When Hg3Mg3Se4S2 (Cm) is calculated with MACE-MPA-0 (machine-learned potential), the unit-cell volume (24 atoms) is 666.3 Å³ and the volume per atom is 27.76 Å³.

When ZrSnS2Se2 (P3m1, No. 156) is calculated with PBE+D3(BJ), the unit-cell volume (6 atoms) is 137.4 Å³.

We ran revTPSS on TiHfW2Si2Ge6 (C2, No. 5) and found that its volume of the unit cell is 363.5 Å³, its number of atoms in the cell is 24 and its volume per atom is 15.15 Å³.

When CuAu-type GaInP2 is calculated with LAK, the volume of the unit cell is 94.98 Å³, the number of formula units Z is 1 and the volume per atom is 23.74 Å³.

When GeSiO4 (P2_1, No. 4) is calculated with PBE, the unit cell volume (12 atoms) is 184.3 Å³ and the volume per atom is 15.36 Å³.

We ran PBEsol on Cs3HF2 (P-3m1, No. 164) and found that its unit cell volume is 165.5 Å³ and its number of atoms in the cell is 6.

We ran MACE-MPA-0 (machine-learned potential) on Al3GaTi2O10 (Cm) and found that its cell volume is 343.8 Å³ and its number of formula units Z is 2.

When Si8Ge3C3Sn2 (Pm) is calculated with PBEsol, the cell volume V (Z = 1) is 284.0 Å³.

We ran SevenNet-0 (machine-learned potential) on rock salt SnAs and found that its unit-cell volume (8 atoms) is 198.0 Å³.

When Cs5I4Br (Imm2, No. 44) is calculated with r2SCAN+rVV10, the unit-cell volume is 934.4 Å³, the number of formula units Z is 2 and the volume per atom is 46.72 Å³.

When Zr3Lu (P-6m2, No. 187) is calculated with HISS+SOC, the unit cell volume is 100.3 Å³ and the number of atoms in the cell is 4.

We ran rVV10 on NbSe2Br2 (P-1) and found that its unit cell volume is 266.1 Å³ and its number of atoms in the cell is 10.

When MoRb2Se4 (Pnma, No. 62) is calculated with HSEsol, the cell volume V (Z = 4) is 912.0 Å³.

When Pd2Ag7 (I4/mmm, No. 139) is calculated with PBEsol, the unit cell volume is 289.8 Å³, the number of atoms in the cell is 18 and the volume per atom is 16.10 Å³.

We ran r2SCAN+D4 on AlLa2SrN (P4/mmm, No. 123) and found that its unit cell volume (Z = 1) is 134.6 Å³.

When Sc2AsPO8 (I-4m2, No. 119) is calculated with SevenNet-l3i5 (machine-learned potential), the unit cell volume (24 atoms) is 274.4 Å³ and the volume per atom is 11.44 Å³.